DFT results

Compound & Space group & Case & Functional & Remark & Result \\
\hline
krieselite (Al$_{2}$GeO$_{4}$F$_{2}$) & - & Al-site vacancy & r2SCAN with HSE06 band edges & - & E(−2/−3) - E$_{VBM}$ 3.93 eV; E$_{CBM}$ - E(−2/−3) 2.54 eV \\
BaCoSe$_{2}$O$_{8}$ & R$\bar{3}$ & - & r2SCAN+U & - & ΔH$_{f}$ -1.47 eV/atom \\
chalcopyrite ZnSiP$_{2}$ & - & Si on the Zn site & DD-RSH-CAM & - & E(+2/+1) - E$_{VBM}$ 1.36 eV; E$_{CBM}$ - E(+2/+1) 0.67 eV; E(+1/0) - E$_{VBM}$ 1.90 eV; E$_{CBM}$ - E(+1/0) 0.13 eV \\
C11H12Cl2N2S2 & Fdd2 & - & r2SCAN+rVV10 shifted to the HSE06 gap & - & photon energy at which the direct absorption coefficient reaches 1 μm⁻¹ 3.87 eV; calculated blueshift of the absorption onset from the bandgap 0.05 eV; photon energy at which the direct absorption coefficient reaches 10 μm⁻¹ 3.89 eV; direct optical absorption coefficient α at λ = 589 nm 0.00 per μm; ideal solar cell efficiency for a 0.5 μm thick absorber with direct absorption only 0.1 % \\
InAu$_{2}$Pd$_{9}$ & P4/mmm & - & r2SCAN & - & ε$_{2}$ at 3 eV excluding the intraband (Drude) term 9.6; ε$_{2}$ at 5 eV excluding the intraband (Drude) term 5.1 \\
ordered LiSn$_{0.5}$Ge$_{0.5}$Se$_{2}$ & Cm & - & r2SCAN+rVV10 & - & ΔH$_{f}$ -0.77 eV/atom \\
Ta$_{3}$HfC$_{4}$ & Pm$\bar{3}$m & - & r2SCAN & - & ω$_{p}$ 7.35 eV; square root of the mean-square Fermi velocity 9.28 ×10⁵ m/s; bulk resistivity × electron mean free path 8.51 ×10⁻¹⁶ Ω m² \\
Cd$_{2}$GeAs$_{4}$ & Pnma & - & r2SCAN & - & As a-axis RMS displacement at 298 K 0.106 Å; b-axis RMS displacement of As at 298 K 0.104 Å; As c-axis RMS displacement at 298 K 0.105 Å \\
In$_{4}$HgP$_{4}$S & R3m & holes & r2SCAN+SOC & The undoped crystal's own electrons and holes change the coefficient by 10 μV/K or more up to 10¹⁸ per cm³ at 900 K, and the second set's often at heavier doping and lower temperature too. Those values hang on the gap, and on giving electrons and holes the same relaxation time. r2SCAN usually makes a gap too narrow. HSE06 gives these bands a gap of 1.16 eV & thermopower at 600 K for a doping level of 1e+18 cm⁻³ 587 uV/K; thermopower at 600 K for a doping level of 1e+19 cm⁻³ 391 uV/K; thermopower at 600 K for a doping level of 1e+20 cm⁻³ 209 uV/K; thermopower at 600 K for a doping level of 1e+21 cm⁻³ 86 uV/K \\
ZnCd$_{2}$Se$_{3}$ & Imm2 & Cd on the Zn site, growth conditions giving the lowest defect formation energy & r2SCAN+rVV10 with HSE06 band edges & - & defect formation energy at the valence band maximum (q = 0) 0.02 eV \\
Zn$_{6}$Au$_{4}$La & P$\bar{6}$m2 & - & r2SCAN & - & optical absorption per unit volume of a small spherical particle in water between 400 and 700 nm 21 μm²/μm³; optical absorption per unit volume of a small spherical particle in water between 700 and 1350 nm 3.0 μm²/μm³ \\
CrBa$_{3}$N$_{3}$ & P6$_{3}$/m & - & r2SCAN & - & average Ba vibrational frequency ω$_{av}$ 90 cm^-1; average Cr vibrational frequency ω$_{av}$ 342 cm^-1; average N vibrational frequency ω$_{av}$ 413 cm^-1 \\
ordered Hg$_{0.5}$Cd$_{0.25}$Zn$_{0.25}$S & I$\bar{4}$2m & - & HSE06+SOC & - & intrinsic a-axis thermopower at 900 K -509 uV/K; intrinsic Seebeck coefficient along the c axis at 900 K -488 uV/K \\
IrBa$_{6}$P & P$\bar{3}$1m & - & r2SCAN+rVV10 & - & ΔH$_{f}$ -0.41 eV/atom \\
GaK$_{4}$Br$_{5}$ & I4 & biaxial ε$_{∥}$ = +3%, (001) plane & LDA & - & cell volume per atom 32.9 A^3/atom \\
Hg$_{4}$CdMgTe$_{6}$ & P3m1 & biaxial ε$_{∥}$ = +0.5%, (0001) plane & PET-OMat-S (machine-learned potential) & - & cell volume per atom 36.7 A^3/atom \\